At the DFT (PBEsol) level, Al4BNP4 (R3m) shows a conventional cell volume (hexagonal axes, Z = 3) of 493.2 Å³.
According to r2SCAN meta-GGA, K4Zn3InF12 (Im-3m) has a conventional cell volume (40 atoms) of 577.6 Å³ and a volume per atom of 14.44 Å³.
At the r2SCAN meta-GGA level, Ca3Co4Ge4 (I-43m) shows a conventional cell volume (Z = 2) of 384.8 Å³ and a volume per atom of 17.49 Å³.
At the LC-ωPBE level, Cu2CdGeS3Se (Cm) shows a conventional cell volume of 320.3 Å³ and a number of atoms in the cell of 16.
According to PET-OMat-S (machine-learned potential), TiRhPtAl (I-4m2) has a conventional cell volume (Z = 2) of 118.1 Å³.
At the DFT (PBE) level, MnBi (P63/mmc) shows a conventional cell volume of 91.93 Å³ and a number of atoms in the cell of 4.
At the DFT (PBE) level, NbW4 (C2/m) shows a conventional cell volume (10 atoms) of 164.6 Å³.
According to r²SCAN-L, MgZn5S3Se3 (P3m1) has a conventional cell volume of 261.1 Å³, a number of atoms in the cell of 12 and a volume per atom of 21.76 Å³.
According to SevenNet-l3i5 (machine-learned potential), CoAu2AgSn4 (P2/m) has a conventional cell volume (8 atoms) of 176.4 Å³.
At the DFT (PBE) level, CoIr2Si6 (P-3m1) shows a conventional cell volume (Z = 1) of 132.9 Å³ and a volume per atom of 14.77 Å³.
At the r2SCAN meta-GGA level, Hf3TaC (Pm-3m) shows a conventional cell volume (Z = 1) of 90.68 Å³.
At the DFT (PBE) level, In6GaAs7 (R3m) shows a conventional cell volume (hexagonal axes, Z = 3) of 1210 Å³.
At the DFT-LDA level, Sn7C (P-43m) shows a conventional cell volume (8 atoms) of 225.7 Å³.
According to MACE-MPA-0+D3(BJ) (machine-learned potential), AgBiS2 (R-3m) has a conventional cell volume (hexagonal axes, Z = 3) of 260.1 Å³ and a volume per atom of 21.68 Å³.
According to PBEsol+D3(BJ), SrMg2Sb2O8 (R-3) has a conventional cell volume (hexagonal axes, Z = 3) of 499.6 Å³.
According to optB88-vdW, NiRu2 (P-3m1) has a conventional cell volume (3 atoms) of 39.05 Å³ and a volume per atom of 13.02 Å³.
At the r2SCAN meta-GGA level, Ba3Ag2S4 (C2/m) shows a conventional cell volume (18 atoms) of 481.3 Å³.
At the r2SCAN meta-GGA level, Cd3HgTl4Cl4 (I-42m) shows a conventional cell volume (24 atoms) of 712.7 Å³.
At the r2SCAN meta-GGA level, MgZnSi (F-43m) shows a conventional cell volume (Z = 4) of 222.6 Å³.
At the r2SCAN meta-GGA level, SrIr3Zn2 (P6/mmm) shows a conventional cell volume of 104.8 Å³ and a number of formula units Z of 1.
At the r2SCAN meta-GGA level, Ag5Sn3 (C2/m) shows a conventional cell volume (Z = 2) of 329.7 Å³.
At the HSE06 hybrid DFT level, Ca3GeO (Imma) shows a conventional cell volume of 420.3 Å³ and a number of atoms in the cell of 20.
At the PBE+D3(BJ) level, Zn3In2Te6 (P3m1) shows a conventional cell volume (11 atoms) of 336.0 Å³.
According to rMS-RPBEl, Hf2ZnCu (P4/mmm) has a conventional cell volume of 68.62 Å³ and a number of atoms in the cell of 4.
At the r2SCAN meta-GGA level, La2IrAuGa (P2_1/m) shows a conventional cell volume of 242.6 Å³, a number of atoms in the cell of 10 and a volume per atom of 24.26 Å³.
At the MACE-MPA-0 (machine-learned potential) level, Pb2HfTiO6 (P4/mmm) shows a conventional cell volume (10 atoms) of 135.1 Å³.
At the r2SCAN meta-GGA level, Ba3Er2O5Br2 (I4/mmm) shows a conventional cell volume of 499.7 Å³ and a number of formula units Z of 2.
According to r²SCAN+U, Ac2ScVO6 (P2_1/c) has a conventional cell volume (20 atoms) of 265.8 Å³.
According to r2SCAN meta-GGA, TiIrZn2 (F-43m) has a conventional cell volume (Z = 4) of 228.2 Å³.
At the r2SCAN meta-GGA level, FeRuGa6 (Cmmm) shows a conventional cell volume (32 atoms) of 529.3 Å³.
According to HSE12, Mg2Ga2O5 (R3m) has a conventional cell volume (hexagonal axes, Z = 3) of 290.8 Å³ and a volume per atom of 10.77 Å³.
According to EAM (force field), Ni3Al7 (Im-3m) has a conventional cell volume (Z = 4) of 663.7 Å³.